Computed values

According to r²SCAN, Nb4Al2CN [#164] has an average atomic basin volume of niobium from Bader analysis of 14.9 Å3, an average atomic basin volume of aluminum from Bader analysis of 16.9 Å3, an average atomic basin volume of carbon from Bader analysis of 10.6 Å3 and an average atomic basin volume of nitrogen from Bader analysis of 10.3 Å3.
At the r²SCAN level, VPd14Zn [#123] shows an average atomic basin volume of vanadium from Bader analysis of 9.9 Å3, an average atomic basin volume of palladium from Bader analysis of 15.3 Å3 and an average atomic basin volume of zinc from Bader analysis of 10.9 Å3.
According to r2SCAN+rVV10, Na2CeCdSe4 [#10] has an average atomic basin volume of sodium from Bader analysis of 9.5 Å3, an average atomic basin volume of cerium from Bader analysis of 19.3 Å3, an average atomic basin volume of cadmium from Bader analysis of 18.2 Å3 and an average atomic basin volume of selenium from Bader analysis of 35.9 Å3.
At the r²SCAN level, Cs2BaTa2O7 [#139] shows an average atomic basin volume of cesium from Bader analysis of 31.9 Å3, an average atomic basin volume of barium from Bader analysis of 20.6 Å3, an average atomic basin volume of tantalum from Bader analysis of 9.2 Å3 and an average atomic basin volume of oxygen from Bader analysis of 13.7 Å3.
At the r²SCAN level, VCuGa [#107] shows an average atomic basin volume of vanadium from Bader analysis of 11.6 Å3, an average atomic basin volume of copper from Bader analysis of 13.6 Å3 and an average atomic basin volume of gallium from Bader analysis of 14.7 Å3.
At the r2SCAN+rVV10 level, Fr3OI [#194] shows an average atomic basin volume of francium from Bader analysis of 43.1 Å3, an average atomic basin volume of oxygen from Bader analysis of 17.8 Å3 and an average atomic basin volume of iodine from Bader analysis of 59.5 Å3.
At the r2SCAN+U level, Pu7O12 [#148] shows an average atomic basin volume of plutonium from Bader analysis of 17.6 Å3 and an average atomic basin volume of oxygen from Bader analysis of 13.8 Å3.
At the r2SCAN+U level, CsKNpCl6 [#163] shows an average atomic basin volume of cesium from Bader analysis of 40.9 Å3, an average atomic basin volume of potassium from Bader analysis of 22.7 Å3, an average atomic basin volume of neptunium from Bader analysis of 18.4 Å3 and an average atomic basin volume of chlorine from Bader analysis of 35.9 Å3.